Computed values

Calculations on MnPuCl5 (C2/c) with r2SCAN+U+rVV10 yield a distance to the convex hull of 125 meV/atom, a mass density of 3.74 g/cc and a DFT+SOC formation energy of -1.947 eV per atom.
With r2SCAN with spin–orbit coupling, we obtain for negative charge carriers (e⁻) in SrAlO(BO3) (Pccn) a largest ratio of power factor to scattering time at 300 K of 3.0 ×10¹⁰ W/(m K² s), a largest ratio of power factor to scattering time at 600 K of 8.4 ×10¹⁰ W/(m K² s) and a largest ratio of power factor to scattering time at 900 K of 15 ×10¹⁰ W/(m K² s).
Calculations on BaZnBi2 (P4/nmm) with r2SCAN+rVV10 yield a reflectivity at 450 nm of 52 %, a reflectivity at 550 nm of 41 %, a reflectivity at 633 nm of 36 % and a reflectivity at 650 nm of 35 %.
Calculations on a Sn_Mg center in ilmenite MgSnO3 with r2SCAN with HSE06 band edges (remark: further charges may be stable) yield an unpaired-spin count for q = +2 of 0.00 and an unpaired-spin count for q = +1 of 1.
Calculations on a-Ge0.25Te0.4Se0.35 with r2SCAN+rVV10 (remark: a learned potential made the glass) yield a total static dielectric constant of 15.6.
With hybrid DFT (HSE06), we obtain for Sr3CeNp2N6 (C2/m) a calculated VBM–CBM gap of 1.19 eV.
With SOGGA11, we obtain for Ta3CN2 (Cm) a volume per atom of 11.1 Å^3/atom.
As measured, IrAs3 (Im-3) has a bulk modulus of 150 GPa (skutterudite). Calculations on IrAs3 (Im-3) with optB88-vdW yield a B0 of 127 GPa.
With r2SCAN+rVV10, we obtain for the (20-1) surface of Sc2GeTe4 (C2/m) (ending in Te over Sc) a mean tensile surface stress (τ11 + τ22)/2 of 0.8 N/m.
With r2SCAN+rVV10, we obtain for SrPd2Bi2 (P2_1/m) a heat of formation of -0.64 eV per atom.
With r2SCAN+rVV10, we obtain for the (110) SbF5 surface (C2/c) (F-terminated, with F, F, F and F beneath) an outward displacement of the outermost F atoms relative to the slab centre of 0.02 angstrom.
Calculations on Al3Ga2PAs4 (Imm2) (at 0.5 GPa) with optB88-vdW yield a volume per atom of 22.8 Å^3/atom.
With r2SCAN+U, we obtain for ZnMnSiO5 (P-1) a stiffness coefficient c45 of 12.5 GPa, a stiffness coefficient c46 of -2.5 GPa and a stiffness coefficient c56 of 14.9 GPa.
Calculations on BaAlH5 (Pna2_1) with DFT (r2SCAN) yield a NN Al–H separation of 1.69 angstrom and a NN Ba–H separation of 2.65 angstrom.
With DFT (r2SCAN), we obtain for Zn2AlIn2MnS8 (C2/m) a magnetic moment per atom of 0.29 μB per atom.
Calculations on Ba2HfTiO6 (Fm-3m) with DFT (r2SCAN) yield an optical permittivity ε_opt of 5.04, a lowest zone-centre optical mode frequency of 123 1/cm and a maximum zone-center phonon frequency with LO-TO splitting of 786 1/cm.
With DFT (r2SCAN), we obtain for Ca2Pd2Au (Immm) (remark: metallic, and in good metals electrons carry most of the heat) a bulk-to-shear modulus ratio of 3.05, a longitudinal elastic wave velocity (vl) of 3.84 km s⁻¹, a shear-wave speed cs of 1.83 km s⁻¹, an average speed of sound of 2.06 km s⁻¹, a θD of 221 K and a glass limit of κ_lat of 0.54 W/(m·K).
With r2SCAN+U, we obtain for Bi2NiInO6 (Pc) a B0 of 135 GPa.
With hybrid DFT (HSE06), we obtain for Cs4CuP2Cl12 (C2/m) a calculated smallest direct band-gap energy Eg,dir of 2.24 eV.
Calculations on BaTaCoO6 (P312) with MACE-MPA-0 (machine-learned potential) yield a B0 of 87 GPa.
With hybrid DFT (HSE06), we obtain for Eu2SiS4 (P2_1) a calculated VBM–CBM gap of 2.09 eV.
With r2SCAN+rVV10, we obtain for a-Zr0.57Mg0.43O1.57 (remark: a learned potential made the glass) a ρ of 4.59 g/cc.
With DFT (r2SCAN), we obtain for BaLaInO4 (P21/c) a static dielectric constant ε0 of 22.3.
Calculations on CsBa2NpO5 (Immm) with r2SCAN shifted to the HSE06 gap yield a direct absorption edge (α = 1 μm⁻¹) of 3.62 eV, a calculated excess of the optical onset over the energy gap of 0.60 eV, a direct absorption edge (α = 10 μm⁻¹) of 5.36 eV, an α at 589 nm (direct transitions only) of 0.00 per μm and an ideal solar conversion efficiency of a 0.5 micron thick PV cell without phonon-assisted absorption of 1.0 %.
Calculations on negative charge carriers (e⁻) in Ho2Mo2C3 (C2/m) with r2SCAN with spin–orbit coupling (remark: The undoped crystal's own electrons and holes change the coefficient by 10 μV/K or more up to 10²¹ per cm³ at 300 K, up to 10²¹ at 600 K and up to 10²¹ at 900 K, and the second set's often at heavier doping and lower temperature too. Those values hang on the overlap, and on giving electrons and holes the same relaxation time. r2SCAN can close a real gap) yield a largest ratio of power factor to scattering time at 300 K of 2.9 ×10¹⁰ W/(m K² s), a largest ratio of power factor to scattering time at 600 K of 6.3 ×10¹⁰ W/(m K² s) and a largest ratio of power factor to scattering time at 900 K of 6.5 ×10¹⁰ W/(m K² s).
With PET-MAD-S 1.6 (machine-learned potential), we obtain for Sc2S2Se (Immm) (remark: without LO-TO splitting) a top zone-centre optical mode of 321 1/cm.
Calculations on Ag3VS4 (P-43m) with r2SCAN+rVV10 yield a per-atom electron population of the occupied Ag(4d) states of 9.7, a band center ε_4d − E_VBM of occupied Ag states of -4.07 eV, a per-atom electron population of the occupied V(3d) states of 3.8, a band center ε_3d − E_VBM of occupied V states of -3.17 eV, a per-atom electron population of the occupied S(3p) states of 4.7 and a band center ε_3p − E_VBM of occupied S states of -3.45 eV.
Calculations on Ca2Pt4Ge3As (P-4m2) with DFT (r2SCAN) yield a Ca 3d contribution to N(EF) in states per eV per Ca atom of 0.31, a Pt 5d contribution to N(EF) in states per eV per Pt atom of 0.31, a Ge 4s contribution to N(EF) in states per eV per Ge atom of 0.064, a Ge 4p contribution to N(EF) in states per eV per Ge atom of 0.46, an As 4s contribution to N(EF) in states per eV per As atom of 0.042 and an As 4p contribution to N(EF) in states per eV per As atom of 0.24.
With DFT (r2SCAN), we obtain for Cu3Au3Zn (P6_3/m) a ρλ product along the least favorable axis of 12.0 ×10⁻¹⁶ Ω m².
Calculations on Ca3LaGe2 (Pmc21) with DFT (PBEsol) yield a heat of formation of -0.61 eV per atom.
With hybrid DFT (HSE06), we obtain for Be on B's site next to C on N's site in BN (F-43m) an Eb (Fermi energy at the valence band edge, > 0 is attractive) of 1.54 eV, an Eb (Fermi energy at mid-gap, > 0 is attractive) of -1.49 eV, an Eb (Fermi energy at the conduction band edge, > 0 is attractive) of -1.86 eV and an Eb (neutral pair from neutral constituents, > 0 is attractive) of 1.85 eV.
With DFT (PBEsol), we obtain for WC-type ZrS (P-6m2) (+1% biaxial strain in the (10-10) plane) a frequency of the lowest Γ-point optical mode (negative values denote imaginary frequencies) of 306.6 1/cm.